Computed values

With DFT-PBEsol, we obtain for InBiO3 [P2/m] a mean electron mass of 0.47 electron masses.
Calculations on BaCaTi2O6 [R3] with DFT-r2SCAN (remark: doubtful) yield a mean electron mass of 3.97 electron masses.
With r2SCAN+rVV10, we obtain for C16H12N2O2 [P2_1/c] a mean electron mass of 9.30 electron masses.
Calculations on Zn2BaO3 [Immm] with DFT-r2SCAN yield a mean electron mass of 0.34 electron masses.
Calculations on ZrPb2O2Se2 [I4/mmm] (uniaxially strained by +3% along [110]) with DFT-PBEsol yield a mean electron mass of 0.25 electron masses.
With BEEF-vdW, we obtain for Rb2SeBr4I2 [C2/m] (remark: doubtful) a mean electron mass of 0.45 electron masses.
With r2SCAN+rVV10, we obtain for ordered Ge0.5Sn0.5Se0.75Te0.25 [Amm2] a mean electron mass of 0.23 electron masses.
Calculations on RbSb2Se4 [P-1] with r2SCAN+rVV10 yield a mean electron mass of 0.61 electron masses.
With DFT-r2SCAN, we obtain for In2Zn2O5 [R3m] a mean electron mass of 0.20 electron masses.
Calculations on BaNiAtO6 [C2] with r2SCAN+U yield a mean electron mass of 3.30 electron masses.
With DFT (LDA), we obtain for BiSrNa2F [P4/mmm] (remark: doubtful: the gap is so narrow that the bands may be inverted) a mean electron mass of 0.07 electron masses.
Calculations on B3 ZnO with DFT-r2SCAN yield a mean electron mass of 0.20 electron masses. Experimentally, ZnO (hexagonal, P63mc) has an electron mass of 0.27 m_e (300 K).
Calculations on ordered Cd2Ge0.5Si0.5O4 [P2/m] (+0.8% isotropic strain within the (010) plane) with DFT (LDA) yield a mean electron mass of 0.17 electron masses.
Calculations on Cs2Ca(CO3)2 [R-3m] with DFT-r2SCAN yield a mean electron mass of 1.10 electron masses.
Calculations on SbPS4 [P-1] with r2SCAN+rVV10 yield a mean electron mass of 2.10 electron masses.
Calculations on GaBi25O39 [P1] with DFT-r2SCAN yield a mean electron mass of 0.94 electron masses.
With DFT-r2SCAN, we obtain for V6Ca10O25 [P-3] a mean electron mass of 8.00 electron masses.
With DFT-r2SCAN, we obtain for Mg3Li2Cl8 [C2/m] a mean electron mass of 0.42 electron masses.
Calculations on C6H8N10O10 [P-1] (-0.5% isotropic strain within the (001) plane) with rVV10 yield a mean electron mass of 4.11 electron masses.
Calculations on Li3Sc3Pd2PtSi3 [Imm2] with revTPSS yield a mean electron mass of 1.00 electron masses.
With DFT-r2SCAN, we obtain for Al2SrGe2O8 [C2/c] a mean electron mass of 0.46 electron masses.
Calculations on FeP4O12 [C2/c] with r2SCAN+U yield a mean electron mass of 1.00 electron masses.
Calculations on Al4BAs5 [R3m] with DFT-r2SCAN yield a mean electron mass of 0.12 electron masses.
Calculations on α-GeSe [Pnma] with r2SCAN+rVV10 yield a mean electron mass of 0.26 electron masses.